Simulation summary

With r2SCAN with HSE06 band edges, we obtain for interstitial As (As$_{i}$) in cubic Mg$_{3}$As$_{2}$ (space group #206) (remark: further charges may be stable) a transition level above valence band (+3/+2) of 0.43 eV, a transition level below conduction band (+3/+2) of 1.62 eV, a transition level above valence band (+2/+1) of 0.51 eV, a transition level below conduction band (+2/+1) of 1.54 eV, a transition level above valence band (0/-1) of 1.11 eV and a transition level below conduction band (0/-1) of 0.94 eV. With HSE06, we obtain for the O–Si complex (O$_{i}$–Si$_{Zr}$) in monoclinic ZrO$_{2}$ a transition level above valence band (+1/0) of 1.30 eV, a transition level below conduction band (+1/0) of 3.90 eV, a transition level above valence band (0/-2) of 2.40 eV and a transition level below conduction band (0/-2) of 2.81 eV. Calculations on substitutional Pr on the La site (Pr$_{La}$) in La$_{3}$BeAlS$_{7}$ (space group #173) with HSE06 (remark: 4f levels left out) yield a transition level above valence band (+2/0) of 0.03 eV and a transition level below conduction band (+2/0) of 2.97 eV. With HSE06, we obtain for substitutional W on the Nb site (W$_{Nb}$) in glassy niobium-oxygen (28.6 at.% Nb and 71.4 at.% O) (⟨…⟩ over sites) (remark: this method failed its lab check; a learned potential made the glass; the carrier often lies away from the defect) a transition level above valence band (0/-1) of 4.01 eV, a transition level below conduction band (0/-1) of 0.30 eV, a transition level above valence band (-1/-2) of 3.92 eV, a transition level below conduction band (-1/-2) of 0.39 eV, a transition level above valence band (+1/-1) of 3.95 eV and a transition level below conduction band (+1/-1) of 0.37 eV.